Simulation summary

Crystal; Space group; Theory; Lowest ω_opt(Γ) (< 0 if imaginary) [1/cm]
PtPdAgGa; P4mm, No. 99; PET-OMat-S (machine-learned potential); 75.06